Computed values

[derived from our DFT code (r2SCAN) and from the RPA on formation and cohesion (on r2SCAN's orbitals)] rhombohedral TiTaO3F3 (#146): absolute difference between the RPA and DFT formation energies = 0.18 eV per atom
[derived from our DFT code (r2SCAN) and from the RPA on formation and cohesion (on r2SCAN's orbitals)] rhombohedral Rh2Pb3 (#167): absolute difference between the RPA and DFT formation energies = 0.064 eV per atom
[derived from VASP (r2SCAN) and from the RPA on formation and cohesion (on r2SCAN's orbitals)] monoclinic Ca2Ru3B5 (#5): absolute difference between the RPA and DFT formation energies = 0.12 eV per atom